Compound & Space group & Theory & Result \\
\hline
Hg2RhF8 & P-1 & r2SCAN & E_hull 0.0 meV/atom; energy of cohesion 2.88 eV per atom; ρ 7.14 g/cm³; DFT+SOC formation energy -1.654 eV per atom \\
Sr8ON4 & F-43m & r2SCAN+rVV10 & E_hull 62 meV/atom; energy of cohesion 3.91 eV per atom; ρ 3.97 g/cm³ \\
La2MoO5 & P4/m & r2SCAN+U & E_hull 49 meV/atom; ρ 6.14 g/cm³ \\
RaAu2O4 & I41/a & r2SCAN & E_hull 0.0 meV/atom; energy of cohesion 3.97 eV per atom; ρ 10.11 g/cm³; DFT+SOC formation energy -1.191 eV per atom \\